Computed values

BaZnSnS4 in Fdd2, Sb at the Sn position (Sb_Sn), site multiplicity 16, Wyckoff letter b, coordinates 0.11, 0.38, 0.75 by r²SCAN+rVV10 with HSE06 band edges => (0/+) charge transition level above the VBM 1.82 eV, (0/+) charge transition level below the CBM 1.60 eV, (-/0) charge transition level above the VBM 2.14 eV, (-/0) charge transition level below the CBM 1.28 eV
Hg2ZnS3 in Cmc21, Hg vacancy by r²SCAN with HSE06 band edges (remark: further charges may be stable) => (2+/4+) charge transition level above the VBM 0.28 eV, (2+/4+) charge transition level below the CBM 0.98 eV, (2-/2+) charge transition level above the VBM 0.58 eV, (2-/2+) charge transition level below the CBM 0.68 eV
sulvanite-type Cu3NbTe4, Sb at the Te position (Sb_Te) by r²SCAN+rVV10 with HSE06 band edges => (-/0) charge transition level above the VBM 0.24 eV, (-/0) charge transition level below the CBM 1.28 eV
monoclinic hafnium oxide, N interstitial next to Nb at the Hf position (N_i–Nb_Hf) by PBE0 (remark: Nb_Hf–N_i can rearrange into a lower defect) => (3+/4+) charge transition level above the VBM 1.68 eV, (2+/3+) charge transition level above the VBM 1.97 eV, (0/2+) charge transition level above the VBM 2.60 eV
SrSeO3 in P21/m, Cl on O's site, site 2e at 0.83 0.25 0.89 by HSE06 => (0/+) charge transition level above the VBM 3.02 eV, (0/+) charge transition level below the CBM 2.13 eV, (-/0) charge transition level above the VBM 3.16 eV, (-/0) charge transition level below the CBM 1.99 eV
cubic zirconium oxysulfide, N at the S position (N_S) by HSE06 => (2+/3+) charge transition level above the VBM 0.54 eV, (2+/3+) charge transition level below the CBM 3.00 eV, (+/2+) charge transition level above the VBM 0.57 eV, (+/2+) charge transition level below the CBM 2.97 eV, (-/+) charge transition level above the VBM 1.13 eV, (-/+) charge transition level below the CBM 2.41 eV
orthorhombic Y2TiO5, Ti-on-Y antisite (Ti_Y), Wyckoff site 4c, atomic coordinates 0.14, 0.25, 0.56 by r²SCAN with HSE06 band edges => (+/2+) charge transition level above the VBM 0.59 eV, (+/2+) charge transition level below the CBM 4.60 eV, (0/+) charge transition level above the VBM 3.75 eV, (0/+) charge transition level below the CBM 1.43 eV, (-/0) charge transition level above the VBM 5.12 eV, (-/0) charge transition level below the CBM 0.07 eV
2H-molybdenum disulfide, Ru at the Mo position (Ru_Mo) by HSE06 => (0/+) charge transition level above the VBM 0.37 eV, (0/+) charge transition level below the CBM 1.09 eV, (-/0) charge transition level above the VBM 1.26 eV, (-/0) charge transition level below the CBM 0.20 eV
CuInW2O8 in C2/c, N at the O position (N_O), crystallographic site 8f, atomic coordinates (0.14, 0.05, 0.06) by DD-RSH-CAM => (-/0) charge transition level above the VBM 2.12 eV, (-/0) charge transition level below the CBM 0.39 eV
calcium zinc oxysulfide (CaZnOS) in P63mc, O-on-S antisite (O_S) by r²SCAN with HSE06 band edges => (2-/0) charge transition level above the VBM 3.64 eV, (2-/0) charge transition level below the CBM 0.40 eV
calcium selenate (CaSeO4) in I41/a, Na at the Ca position (Na_Ca) by r²SCAN with HSE06 band edges => (-/0) charge transition level above the VBM 1.41 eV, (-/0) charge transition level below the CBM 4.37 eV
ordered Mg0.25Cd0.75S in P-43m, In at the Cd position (In_Cd) by DD-RSH-CAM => (0/+) charge transition level above the VBM 3.34 eV, (0/+) charge transition level below the CBM 0.04 eV
Mg5CdS6 in C2/m, Li on Mg's site, site 4g at 0 0.33 0 by HSE06 => (-/+) charge transition level above the VBM 0.25 eV, (-/+) charge transition level below the CBM 2.82 eV
AgScS2 in P-3m1, Mg on Sc's site by r²SCAN with HSE06 band edges => (-/0) charge transition level above the VBM 0.01 eV, (-/0) charge transition level below the CBM 1.92 eV
AuAsO4 in C2/c, As self-interstitial (As_i) by r²SCAN with HSE06 band edges (remark: further charges may be stable) => (+/3+) charge transition level above the VBM 0.33 eV, (+/3+) charge transition level below the CBM 3.39 eV
thortveitite (scandium disilicate) in C2/m, Si self-interstitial (Si_i) by DD-RSH-CAM (remark: further charges may be stable) => (2+/4+) charge transition level above the VBM 4.43 eV, (2+/4+) charge transition level below the CBM 4.28 eV, (+/2+) charge transition level above the VBM 5.57 eV, (+/2+) charge transition level below the CBM 3.13 eV, (0/+) charge transition level above the VBM 5.90 eV, (0/+) charge transition level below the CBM 2.81 eV
Ga2TeS2 in Cc, interstitial H by DD-RSH-CAM => (-/+) charge transition level above the VBM 1.91 eV, (-/+) charge transition level below the CBM 0.99 eV
cobalt diarsenide (CoAs2) in P21/c, Sn at the As position (Sn_As), 4e (0.35, 0.63, 0.13) by r²SCAN with HSE06 band edges => (-/0) charge transition level above the VBM 0.01 eV, (-/0) charge transition level below the CBM 0.27 eV
CdSiAsP in I212121, vacant Si site (Va_Si) by r²SCAN with HSE06 band edges (remark: further charges may be stable) => (4-/3-) charge transition level above the VBM 1.66 eV, (4-/3-) charge transition level below the CBM 0.18 eV
Si2(CN2)N2 in Aea2, Ru at the C position (Ru_C) by r²SCAN with HSE06 band edges => (+/2+) charge transition level above the VBM 0.19 eV, (+/2+) charge transition level below the CBM 5.58 eV, (0/+) charge transition level above the VBM 2.18 eV, (0/+) charge transition level below the CBM 3.59 eV, (-/0) charge transition level above the VBM 2.60 eV, (-/0) charge transition level below the CBM 3.18 eV
Ca6GaN5 in P63/mcm, Ga self-interstitial (Ga_i) by HSE06 => (+/3+) charge transition level above the VBM 0.77 eV, (+/3+) charge transition level below the CBM 0.87 eV
3R-tungsten diselenide, W-on-Se antisite (W_Se), 3a position with (x, y, z) = (0, 0, 0.42) by r²SCAN+rVV10 with HSE06 band edges => (+/2+) charge transition level above the VBM 0.14 eV, (+/2+) charge transition level below the CBM 1.41 eV, (0/+) charge transition level above the VBM 0.65 eV, (0/+) charge transition level below the CBM 0.89 eV, (-/0) charge transition level above the VBM 1.03 eV, (-/0) charge transition level below the CBM 0.51 eV
half-Heusler YPdSb in F-43m, H interstitial (H_i) by DD-RSH-CAM => (-/0) charge transition level above the VBM 0.01 eV, (-/0) charge transition level below the CBM 0.27 eV
filled skutterudite CeFe4P12 in Im-3, Si at the P position (Si_P) by r²SCAN with HSE06 band edges => (-/0) charge transition level above the VBM 0.01 eV, (-/0) charge transition level below the CBM 1.15 eV